Calculations on Ca2AuAl7 (P4mm, no. 99) with r2SCAN (remark: metallic, and in good metals electrons carry most of the heat) yield an electronic thermal conductivity LσT at 300 K (Wiedemann–Franz) of 49 W/(m·K), a B/G ratio of 1.59, a longitudinal speed of sound of 5.87 km s⁻¹, a shear wave velocity of 3.43 km s⁻¹, a mean acoustic wave velocity of 3.81 km s⁻¹, a T_Debye of 414 K and a minimal lattice thermal conductivity (k_min) of 0.95 W/(m·K).
Calculations on a Nd atom occupying a Cd lattice site (NdCd) in CdZnSi2P4 (I-4, no. 82) with r2SCAN with HSE06 band edges (remark: 4f levels left out) yield a (1+/0) thermodynamic transition level above the valence band edge of 1.85 eV, a (1+/0) thermodynamic transition level below the conduction band edge of 0.28 eV, a (0/1−) thermodynamic transition level above the valence band edge of 2.12 eV and a (0/1−) thermodynamic transition level below the conduction band edge of 0.01 eV.
Calculations on ScInO3 (P2/m, no. 10) with GAM yield a calculated band-gap energy of 1.4 eV.
With r2SCAN, we obtain for TaRu2Zn (P4/mmm) a N(EF) with SOC of 0.51 per eV per atom and an atomisation energy per atom including spin-orbit effects of 5.71 eV/atom.
With r2SCAN, we obtain for AgCd2AlS4 (I-42m) an E_f of -0.9 eV/atom.
Calculations on GaRhF6 (R-3) (on the lattice of InRhF6) with r2SCAN0 yield a calculated minimum direct band gap of 4.994 eV.
With r2SCAN, we obtain for ScHf2Co4Si4 (Immm) a magnetic moment at the Sc site of -0.12 μB and a magnetic moment at the Co site of 0.51 μB.
With r2SCAN, we obtain for LaNiPdGa2 (P4/nmm, no. 129) (remark: elastically unstable) an elastic constant C11 of 140 GPa, an elastic constant C12 of 62.3 GPa, an elastic constant C13 of 105 GPa, an elastic constant C33 of 126 GPa, an elastic constant C44 of 43.4 GPa and an elastic constant C66 of -7.5 GPa.
Calculations on Ta at infinite dilution in ThRh2Ge2 (I4/mmm, no. 139) with r2SCAN (remark: it replaces Rh) yield an enthalpy of dissolution per solute atom at saturation of 0.87 eV and a solute misfit volume of 6.5 Å³ per solute atom.
Calculations on Sc3Co6CdIn2 (C2/m, no. 12) with BEEF-vdW yield a calculated band-gap energy of 0.0 eV.
With r2SCAN, we obtain for Zr4Rh3Ge (Pm, no. 6) an elastic constant C46 of 6.0 GPa.
With r2SCAN, we obtain for YAg5 (F-43m, no. 216) a Drude plasma frequency of 4.01 eV, an RMS Fermi velocity of 4.48 ×10⁵ m/s and a ρλ of 15.9 ×10⁻¹⁶ Ω m².
Calculations on RhF3 (Pnma) with r2SCAN yield a bulk modulus B of 66 GPa.
Calculations on Cs4UO2(CO3)3 (C2/c, no. 15) with r2SCAN yield a formation energy relative to the convex hull of 0.0 meV/atom, a cohesive energy (E_coh) of 5.49 eV/atom, a mass density of 4.51 g/cc and a formation energy with SOC of -2.216 eV/atom.
With r2SCAN, we obtain for stringhamite (CaCuSiO4·H2O) an electron DOS mass mde of 13 mₑ, a conduction-band effective DOS at 300 K of 1.2e+21 cm^-3, a separation between the lowest conduction band and the next one of the same spin of 0.00 eV, a valence-band hole effective mass of 22 mₑ, a density of states effective mass of holes of 9.4 mₑ and a Nv at 300 K of 7.3e+20 cm^-3.
With r2SCAN, we obtain for Sr2Pt3AgGa4 (P-4m2) a L* value of 83, a CIE a* of 0.00, a b* of 2 and a chroma (C*ab) of 2.
Calculations on TaAlCu4 (F-43m, no. 216) with r2SCAN yield an E_f of 0.0 eV/atom.
With r2SCAN, we obtain for CaMg2CrN4 (Pmn2_1, no. 31) a powder d_eff of 6.80 pm/V, a maximum second-order NLO coefficient d for co-polarized fundamental and SH waves of 12.5 pm/V and a Miller's delta of 0.078 pm/V.
Calculations on InAlS2 (C2/m) with r2SCAN+rVV10 yield a phonon free energy at 50 K of 42 meV/atom, a phonon free energy at 100 K of 38 meV/atom, a phonon free energy at 200 K of 20 meV/atom, a phonon free energy at 298 K of -8 meV/atom, a phonon free energy at 600 K of -133 meV/atom and a phonon free energy at 1000 K of -356 meV/atom.
Calculations on the (11-24) surface of ScZr7Al6 (P-6m2) with r2SCAN yield a WF of 3.9 eV.
With PET-OMat-S (machine-learned potential), we obtain for Li2HgCl3I (P1, no. 1) a lowest zone-center optical phonon frequency (negative if imaginary) of 36.91 cm^-1.
Calculations on SrMnRhO6 (P312, no. 149) with r2SCAN yield a B/G ratio of 2.36, a longitudinal speed of sound of 5.92 km s⁻¹, a shear wave velocity of 3.08 km s⁻¹, a mean acoustic wave velocity of 3.45 km s⁻¹, a T_Debye of 435 K and a minimal lattice thermal conductivity (k_min) of 1.2 W/(m·K).
With r2SCAN+SOC, we obtain for C12H13N3O4S (P-1) a spin-orbit-induced spin splitting in the valence band of 0.00 meV, an α (VB spin splitting) of 0.00 eV Å, a spin-orbit-induced spin splitting in the conduction band of 0.00 meV and a linear spin-splitting coefficient of the conduction band of 0.00 eV Å.
With MACE-MPA-0 (machine-learned potential), we obtain for ZnHg3Te4 (P-43m, no. 215) a bulk modulus B of 36 GPa.